{"formula": "tetragonal VSi₂", "sg": "I4/mmm", "xc": "r2SCAN meta-GGA", "distance between the nearest vanadium and silicon atoms [Å]": 2.55}
{"formula": "tetragonal ordered Zr₀.₈Ti₀.₂Ru", "sg": "P4/mmm", "xc": "r2SCAN meta-GGA", "distance between the nearest titanium and ruthenium atoms [Å]": 2.72, "distance between the nearest zirconium and ruthenium atoms [Å]": 2.81}
{"formula": "monoclinic MoF₅", "sg": "C2/c", "xc": "r²SCAN+U+rVV10", "distance between the nearest molybdenum and fluorine atoms [Å]": 1.84}
{"formula": "tetragonal SnMgSrBr₆", "sg": "P4₂nm", "xc": "r²SCAN+rVV10", "distance between the nearest magnesium and bromine atoms [Å]": 2.67, "distance between the nearest tin and bromine atoms [Å]": 2.96, "distance between the nearest strontium and bromine atoms [Å]": 3.01}